Calculated properties

With r2SCAN+rVV10, we obtain for I4/mmm In(101) on F-43m GaSb(110), fit 3 a minimum atom–atom distance between film and substrate of 2.70 Å and an interface dipole of -0.470 eV.

With r2SCAN+rVV10, we obtain for P6_3mc PbI2(0001) [4H polytype] on a Fd-3m Si(111) substrate a minimum atom–atom distance between film and substrate of 2.80 Å.

With r2SCAN+rVV10, we obtain for Pm-3m AuZn(110) on a R-3m CdCN2(01-12) substrate a minimum atom–atom distance between film and substrate of 2.09 Å and an interface dipole of 0.606 eV.

Calculations on P2_13 RhSi(100) on a R-3m YOF(0001) substrate, fit 2 with r2SCAN+rVV10 yield a minimum atom–atom distance between film and substrate of 2.21 Å and an interface dipole of 0.778 eV.